DFT results

crystal, symmetry, case, method, result
wurtzite CdTe, P63mc, "(21-30) surface, ending in CdTe over CdTe", r2SCAN+rVV10, displacement of surface cadmium atoms away from the middle of the slab -0.71 Å; displacement of surface tellurium atoms away from the middle of the slab 0.17 Å
Hf3PtCu2, #123, -, hybrid DFT (HSE06), calculated energy gap 0.00 eV
CsMg2Cd2P3, R-3m, -, hybrid DFT (HSE06), lowest ω_opt(Γ) (< 0 if imaginary) 50.46 1/cm
ordered Cd0.25Hg0.5Zn0.25Te0.5S0.5, #38, -, Stillinger-Weber (force field), G_H 22.17 GPa; VRH Young's modulus 59.23 GPa; maximum zone-centre phonon frequency ω_max of the modelled cell 406.1 1/cm; ΔH_mix relative to CdHg2ZnTe4 (Amm2) and CdHg2ZnS4 (Amm2) 26.33 meV atom⁻¹; ν_H 0.336; longitudinal wave velocity of the polycrystalline aggregate 3.645 km/s
Pd9AuSb2, #123, -, DFT (r2SCAN), second-order elastic constant C11 205 GPa; second-order elastic constant C12 149 GPa; second-order elastic constant C13 144 GPa; second-order elastic constant C33 203 GPa; second-order elastic constant C44 64.8 GPa; second-order elastic constant C66 61.1 GPa
Sr3Au4In, #71, -, DFT (r2SCAN), unscreened Drude plasma energy 4.63 eV; smallest eigenvalue of the unscreened plasma frequency tensor 2.77 eV; ħω of the lowest plasmon 7.86 eV; localized surface plasmon resonance quality factor −ε_1/ε_2 at 633 nm 0.75; solar absorptivity of the opaque material 41 %; T_lum (film thickness 10 nm) 50 %
Sc2Rh4ZnAl, #123, -, DFT (r2SCAN), density of electronic states at ε_F 0.32 per eV per atom
Ba2NiTeO6, #225, -, r2SCAN+U, Pugh's ratio B/G 1.74; longitudinal sound velocity 5.86 km/s; transverse sound velocity 3.35 km/s; v_m 3.72 km/s; T_D 466 K; glass limit of κ_lat 1.2 W m⁻¹ K⁻¹
CsLiSnBr6, #149, -, r2SCAN + spin-orbit coupling, spin splitting of the valence band 10 meV; spin-orbit-induced spin splitting in the conduction band 0.00 meV
MoFe4 (101) surface, #139, 8.4 Å film, DFT (PBEsol), DOS within ~0.2 eV of E_F 1.067 states/eV per atom; near-E_F spin polarization -18.90 %; maximum spin magnetic moment on a single atom 2.786 μB
TlAlS2, #119, -, DFT (r2SCAN), "lowest ω_opt(Γ) (< 0 if imaginary) 43.22 1/cm; κ_l,avg (300 K) 2.735 W m⁻¹ K⁻¹; lattice thermal conductivity κ_⊥ (normal to c) at 300 K 3.806 W m⁻¹ K⁻¹; phonon thermal conductivity along the c-axis at 300 K 0.594 W m⁻¹ K⁻¹; κ_l,avg (300 K, no isotope scattering) 2.753 W m⁻¹ K⁻¹"
CePdGa5, #123, -, DFT (r2SCAN), resistivity–mean free path product along the worst axis 39.5 ×10⁻¹⁶ Ω m²
Fe2SiO4, Fddd, -, DFT (r2SCAN), net spin moment 0.00 μ_B/atom
RbScTe2, R3m, -, DFT (PBEsol), mean atomic volume 32.9 Å3/atom
C18H18Br2N2, #14, O atom occupying a N lattice site, r2SCAN+rVV10 with HSE06 band edges, "ZPL of the conduction-band-to-defect transition (initial charge state +1) 2.64 eV; lattice relaxation energy for electron capture by the +1 charge state 0.30 eV; avg. phonon energy (e⁻ capture at q = +1) 125 meV; classical barrier for nonradiative electron capture in the +1 charge state 4.57 eV; E_em (radiative e⁻ capture, initial charge +1) 2.34 eV; luminescence band width at 300 K for capture of an electron by the defect with charge +1 0.46 eV"
C9H25NOPbSi2, #2, -, r2SCAN+rVV10, V_zz(O) 14.0 ×10²¹ V/m²; EFG asymmetry parameter η at the O site 0.71; magnitude of C_Q(O) 8.68 MHz; highest zero-field quadrupole resonance frequency of the O nuclei 2.41 MHz